Calculated properties

When K$_{2}$MgGeS$_{4}$ in I$\bar{4}$2m, #121 is calculated with r²SCAN+rVV10, the unit cell volume (16 atoms) is 373.4 Å³. When Na$_{2}$BaTa$_{2}$O$_{7}$ in I4/mmm, #139 is calculated with DFT-r2SCAN, the unit cell volume (Z = 2) is 327.4 Å³. When Y2Ru3Ge5 in Ibam is calculated with DFT-r2SCAN, the unit cell volume (Z = 4) is 701.2 Å³ and the volume per atom is 17.53 Å³. We ran r²SCAN+rVV10 on BiVWO$_{7}$ in P2$_{1}$, #4 and found that its unit cell volume (20 atoms) is 246.2 Å³. When AlIrF$_{6}$ in R$\bar{3}$, #148 is calculated with DFT-r2SCAN, the unit cell volume (hexagonal axes) is 271.2 Å³ and the number of formula units Z is 3. When In$_{6}$AsP$_{2}$Sb$_{3}$ in P31m, #157 is calculated with DFT-r2SCAN, the unit cell volume is 369.6 Å³ and the number of atoms in the cell is 12. When Ca$_{2}$PuZrN$_{4}$ in P2/m, #10 is calculated with DFT-r2SCAN, the unit cell volume (Z = 1) is 113.2 Å³. We ran DFT-PBEsol on MgZn$_{3}$SSe$_{3}$ in P3m1, #156 and found that its unit cell volume is 179.9 Å³, its number of formula units Z is 1 and its volume per atom is 22.49 Å³. When Sc$_{6}$C$_{2}$O$_{3}$N in C2/m, #12 is calculated with DFT-r2SCAN, the unit cell volume (24 atoms) is 279.8 Å³. When Mg$_{2}$Ag$_{2}$Al in I4mm, #107 is calculated with DFT-r2SCAN, the unit cell volume (10 atoms) is 177.7 Å³. We ran DFT-PBEsol on Ni2CuAl2 in I4/mmm and found that its unit cell volume is 119.1 Å³ and its number of atoms in the cell is 10. We ran CHGNet 0.3.0+D3(BJ) (machine-learned potential) on AlN in Fm-3m and found that its unit cell volume (8 atoms) is 65.12 Å³. When rhombohedral sodium azide is calculated with DFT-HSE06, the unit cell volume (hexagonal axes) is 178.6 Å³ and the number of formula units Z is 3. When tetragonal cesium superoxide is calculated with DFT-PBEsol, the unit cell volume (Z = 2) is 133.5 Å³. When BePbCd$_{2}$S$_{4}$ in I$\bar{4}$2m, #121 is calculated with DFT-r2SCAN, the unit cell volume (16 atoms) is 377.9 Å³ and the volume per atom is 23.62 Å³. We ran PBE+D3(BJ) on SnPtS$_{4}$ in C2/m, #12 and found that its unit cell volume (Z = 2) is 244.6 Å³. We ran MACE-MPA-0+D3(BJ) (machine-learned potential) on SbCr$_{2}$AlO$_{6}$ in R3, #146 and found that its unit cell volume (hexagonal axes) is 326.3 Å³ and its number of atoms in the cell is 30. When FePt$_{2}$Cu in P4/mmm, #123 is calculated with DFT-PBEsol, the unit cell volume (4 atoms) is 53.76 Å³. We ran DFT-PBEsol on AgAl in R-3m and found that its unit cell volume (hexagonal axes, 6 atoms) is 97.09 Å³. When Na2Al2Sb2O7 in P-3m1 is calculated with DFT-HSE06, the unit cell volume is 207.7 Å³ and the number of atoms in the cell is 13. We ran PET-OMAD-S (machine-learned potential) on orthorhombic tridymite (silicon dioxide) in C222$_{1}$, #20 and found that its unit cell volume (24 atoms) is 368.4 Å³ and its volume per atom is 15.35 Å³. When K$_{2}$Cu$_{3}$CdSe$_{4}$ in P4$_{2}$/mcm, #132 is calculated with DFT-r2SCAN, the unit cell volume (20 atoms) is 460.8 Å³. We ran DFT-HSE06 on Cs$_{2}$LiTaS$_{4}$ in Fddd, #70 and found that its unit cell volume (Z = 8) is 2152 Å³. We ran DFT-PBEsol on galena (PbS) in Fm-3m and found that its unit cell volume is 205.7 Å³ and its number of atoms in the cell is 8. When Sn4S7Se in R3m is calculated with PET-OMAD-S+D3(BJ) (machine-learned potential), the unit cell volume (hexagonal axes) is 795.2 Å³ and the number of atoms in the cell is 36. We ran DFT-r2SCAN on CaNiIrSi$_{2}$ in I$\bar{4}$m2, #119 and found that its unit cell volume (Z = 2) is 159.4 Å³. When Hf$_{4}$ZnSnN$_{2}$ in P$\bar{6}$m2, #187 is calculated with DFT-r2SCAN, the unit cell volume (8 atoms) is 128.4 Å³. When akimotoite (magnesium metasilicate) is calculated with r²SCANh, the unit cell volume (hexagonal axes, 30 atoms) is 260.7 Å³. When Sc$_{5}$GeTe$_{4}$ in I4/m, #87 is calculated with DFT-PBEsol, the unit cell volume (Z = 2) is 473.3 Å³ and the volume per atom is 23.67 Å³. When Ta$_{4}$IrCu$_{3}$ in Pmmm, #47 is calculated with SevenNet-0 (machine-learned potential), the unit cell volume is 122.4 Å³, the number of formula units Z is 1 and the volume per atom is 15.31 Å³. We ran PET-MAD-S 1.6 (machine-learned potential) on TiMo$_{2}$Pt in Ama2, #40 and found that its unit cell volume is 248.5 Å³ and its number of formula units Z is 4. When Nb$_{2}$ZnAl$_{3}$ in P6$_{3}$/mmc, #194 is calculated with r²SCAN+SOC, the unit cell volume is 185.1 Å³, the number of formula units Z is 2 and the volume per atom is 15.43 Å³.